When SnP2O6 (tin(II) metaphosphate) in Cc is calculated with DFT (r2SCAN), the average Sn vibrational frequency ω_av is 112 cm-1, the average P vibrational frequency ω_av is 635 cm-1 and the average O vibrational frequency ω_av is 511 cm-1.
When rhombohedral BiAlO3 is calculated with DFT (r2SCAN), the average Bi vibrational frequency ω_av is 101 cm-1, the average Al vibrational frequency ω_av is 401 cm-1 and the average O vibrational frequency ω_av is 431 cm-1.